Computed values

T′-lanthanum copper oxide [I4/mmm, no. 139]
functional: DFT (PBE)
formation enthalpy: -2.61 eV atom⁻¹

Pb2FeWO6 [P21/c, no. 14]
functional: r2SCAN+rVV10
formation enthalpy: -1.79 eV atom⁻¹

BaNb2(CN)6 [P6/mmm, no. 191]
functional: DFT (r2SCAN)
formation enthalpy: 0.29 eV atom⁻¹

manganous iodide [I-42d, no. 122]
functional: r2SCAN+rVV10
formation enthalpy: -0.77 eV atom⁻¹
experimental value: MnI2 (P-3m1): formation enthalpy = -243 kJ/mol (298 K)

SrBi2O6 [P63/mcm, no. 193]
functional: DFT (r2SCAN)
formation enthalpy: -1.48 eV atom⁻¹

Cs5TaS4Cl2 [Pmmn]
functional: hybrid DFT (HSE06)
formation enthalpy: -1.60 eV atom⁻¹

IrI4F2 [I4/mmm]
functional: rev-vdW-DF2
formation enthalpy: -0.60 eV atom⁻¹

ScSbSeTe2 [R3m]
functional: DFT-LDA
remark: doubtful: it includes the strain energy of another functional's geometry
formation enthalpy: -0.68 eV atom⁻¹

La2LuCl9 [P63, no. 173]
functional: hybrid DFT (HSE06)
formation enthalpy: -2.50 eV atom⁻¹

Pb2AcF7 [R3m, no. 160]
functional: r2SCAN+rVV10
formation enthalpy: -3.37 eV atom⁻¹

CsRhTiO4 [Pmmn, no. 59]
functional: r2SCAN+rVV10
formation enthalpy: -2.23 eV atom⁻¹

IrAgCu2 [P3m1, no. 156]
functional: DFT (PBE)
formation enthalpy: 0.17 eV atom⁻¹

Tc2Al2Ge [P3m1, no. 156]
functional: DFT (r2SCAN)
formation enthalpy: -0.12 eV atom⁻¹

Ca2TiSiO6 [P21/c, no. 14]
functional: DFT (r2SCAN)
formation enthalpy: -3.29 eV atom⁻¹

monoclinic thorium dicarbide
functional: vdW-DF3-opt2
formation enthalpy: -0.33 eV atom⁻¹
experimental value: formation enthalpy = -117.2 kJ/mol (monoclinic, 298 K)

CsTaWO6 [Imma]
functional: DFT (r2SCAN)
formation enthalpy: -2.73 eV atom⁻¹